Task: estimate the spin-polarised G0W0@r²SCAN (with PBE+U's spin-orbit coupling added) result for infinite-layer SrFeO2 (start: r²SCAN).
Answer: r2SCAN+G0W0 band gap with SOC 0.93 eV, conduction band edge spin splitting (r2SCAN+G0W0 with SOC) 0.00 eV and spin-orbit-corrected offset of the lowest empty d level above EC in single-shot GW starting from r2SCAN 1.66 eV

Task: estimate the spin-polarised G0W0@r²SCAN (with PBE+U's spin-orbit coupling added) result for (NH4)2NaCrF6 [Fm-3m] (start: r²SCAN).
Answer: r2SCAN+G0W0 band gap with SOC 6.93 eV, conduction band edge spin splitting (r2SCAN+G0W0 with SOC) 0.93 eV and spin-orbit-corrected offset of the lowest empty d level above EC in single-shot GW starting from r2SCAN 0.00 eV

Q: What does spin-polarised G0W0@r²SCAN (with PBEsol+U's spin-orbit coupling added) give for Cu2O3 [R-3c] (start: r²SCAN)?
A: The r2SCAN+G0W0 band gap with SOC is 1.02 eV, the conduction band edge spin splitting (r2SCAN+G0W0 with SOC) is 0.00 eV and the spin-orbit-corrected offset of the lowest empty d level above EC in single-shot GW starting from r2SCAN is 0.00 eV.

Task: estimate the spin-polarised G0W0@r²SCAN (with PBEsol+U's spin-orbit coupling added) result for orthorhombic BeFe2(SO4)F4 [Amm2] (start: r²SCAN).
Answer: r2SCAN+G0W0 band gap with SOC 4.90 eV, conduction band edge spin splitting (r2SCAN+G0W0 with SOC) 0.00 eV and spin-orbit-corrected offset of the lowest empty d level above EC in single-shot GW starting from r2SCAN 0.00 eV